DFT results

Task: estimate the r2SCAN result for Mg2HfAl5 [I4/mmm].
Answer: E_form -0.18 eV atom⁻¹

Q: What does r2SCAN give for MgNb [C2/m]?
A: The E_form is 0.04 eV atom⁻¹.

Q: What does r2SCAN+U give for Pt2CrTiO6 [Pm]?
A: The E_form is -1.83 eV atom⁻¹.

Task: estimate the HSE06 result for Lu4Ti2MgZnN2 [I4/mmm].
Answer: E_form -0.75 eV atom⁻¹

Q: What does r2SCAN give for LaCo2Zn [R3m]?
A: The E_form is -0.12 eV atom⁻¹.

Task: estimate the r2SCAN result for K2Cu(SeO4)2 [P-1].
Answer: E_form -1.17 eV atom⁻¹

Q: What does r2SCAN give for SrIr2Si2 [I4/mmm]?
A: The E_form is -0.96 eV atom⁻¹.

Task: estimate the r2SCAN result for Rb2KHgF6 [P-1].
Answer: E_form -2.34 eV atom⁻¹

Q: What does PBEsol give for CsK4LiBi2 [P3m1]?
A: The E_form is -0.35 eV atom⁻¹.

Q: What does r2SCAN give for UFe2Al10 [Cmcm]?
A: The E_form is -0.25 eV atom⁻¹.

Q: What does r2SCAN give for AuGaTe2 [I-42d]?
A: The E_form is -0.27 eV atom⁻¹.

Q: What does r2SCAN give for Pd7Al2Sn [I4/mmm]?
A: The E_form is -0.60 eV atom⁻¹.

Task: estimate the rVV10 result for GdB6 [Pm-3m].
Answer: E_form -0.46 eV atom⁻¹

Task: estimate the r2SCAN result for A15 Nb3Ga.
Answer: E_form -0.24 eV atom⁻¹

Q: What does r2SCAN+rVV10 give for Ba3Ge4As6 [P21/m]?
A: The E_form is -0.71 eV atom⁻¹.

Task: estimate the SevenNet-0 (machine-learned potential) result for CaLa2InS [P4/mmm].
Answer: E_form -0.96 eV atom⁻¹

Q: What does WC give for LuGa2 [P6/mmm] (remark: doubtful: it includes the strain energy of another functional's geometry)?
A: The E_form is -0.59 eV atom⁻¹.

Task: estimate the r2SCAN+rVV10 result for ordered Hg0.5Cd0.5S [I-42d].
Answer: E_form -0.49 eV atom⁻¹

Q: What does r2SCAN give for Ti2Fe2RhPtAl2 [P-4m2]?
A: The E_form is -0.73 eV atom⁻¹.

Q: What does r2SCAN give for TiW [Fd-3m]?
A: The E_form is -0.02 eV atom⁻¹.

Task: estimate the r2SCAN+rVV10 result for RbNa3Ca4Cl12 [Im-3].
Answer: E_form -2.55 eV atom⁻¹

Q: What does vdW-DF give for GaGeSi6 [R3] (remark: doubtful: it includes the strain energy of another functional's geometry)?
A: The E_form is 0.27 eV atom⁻¹.

Q: What does r2SCAN+rVV10 give for La3Te4Br [Pnma]?
A: The E_form is -1.97 eV atom⁻¹.

Q: What does r2SCAN give for LiPuF6 [R-3]?
A: The E_form is -3.38 eV atom⁻¹.

Q: What does r2SCAN give for Li3(NH2)2I [Cmc21]?
A: The E_form is -0.70 eV atom⁻¹.

Task: estimate the r2SCAN+U result for Mn4O5(OH)3 [Cm].
Answer: E_form -1.69 eV atom⁻¹

Q: What does r2SCAN+rVV10+SOC give for ZnRhIn2 [P4/mmm]?
A: The E_form is -0.14 eV atom⁻¹.

Q: What does r2SCAN give for Zr2Rh12P7 [P-3]?
A: The E_form is -0.93 eV atom⁻¹.

Task: estimate the PET-OMat-S (machine-learned potential) result for Nb2Co3Si [P63/mmc].
Answer: E_form -0.47 eV atom⁻¹

Q: What does HSE06 give for Pb3(PO4)2 [C2/c]?
A: The E_form is -1.95 eV atom⁻¹.
Experiment gives Pb3(PO4)2 (C2/c) a formation enthalpy of -620.3 kcal/mol (single crystal, 298 K).

Task: estimate the r2SCAN+rVV10 result for ordered GaAs0.8P0.2 [R3m].
Answer: E_form -0.45 eV atom⁻¹

Task: estimate the SevenNet-0 (machine-learned potential) result for MgCdZn3S5 [R3m].
Answer: E_form -0.88 eV atom⁻¹